DFT results

compound  symmetry  method  N(EF) [per eV per atom]
Hf₂Ti₃Cu₂  R3m, rhombohedral  DFT-r2SCAN  0.64
InGa₂Sn  Cmcm, orthorhombic  DFT-r2SCAN  0.40
TiTaSe₄  C2/m, monoclinic  r2SCAN+rVV10  0.38
BaAu7Ge2  Cmmm  DFT-r2SCAN  0.27
SrAu₂GaAl  P4/nmm, tetragonal  DFT-r2SCAN  0.42
La₃Co₇B₂  C2/m, monoclinic  DFT-r2SCAN  0.57
Sc₂Zr₂Ir₃  R3̄m, rhombohedral  DFT-r2SCAN  0.38
GdAl₃C₃  P6₃/mmc, hexagonal  DFT-r2SCAN  0.023
Ag₆AuGe  Amm2, orthorhombic  DFT-r2SCAN  0.27
YZr2  Cmcm  DFT-r2SCAN  0.87
HfCoZn  Cmcm, orthorhombic  DFT-r2SCAN  0.46
Mg2PdSn  Pmmn  DFT-r2SCAN  0.23
TiNbAs₂  P3̄m1, trigonal  DFT-r2SCAN  0.46
Ba₃YFe₂O₉  P3̄m1, trigonal  r2SCAN+U  0.16
Ag₆InAl₂  C2/c, monoclinic  DFT-r2SCAN  0.27
Zr₆NiPb₂  P6̄2m, hexagonal  DFT-r2SCAN  0.86